First-principles data

r²SCAN shifted to the HSE06 gap gives scheelite-type LuVO$_{4}$ (space group I4$_{1}$/a, no. 88) a refractive index at 589 nm (across c) of 2.34 and a refractive index at 589 nm (along c) of 2.19.
r²SCAN+U gives V$_{5}$O$_{12}$ (space group C2, no. 5) a highest phonon frequency of 1074 cm-1, a mean phonon frequency of 410 cm-1, a Debye temperature of the mean phonon frequency of 787 K, a widest phonon gap of 38 cm-1, a zero point energy of 76.3 meV/atom and an isochoric specific heat at 298 K of 0.680 J/(g K).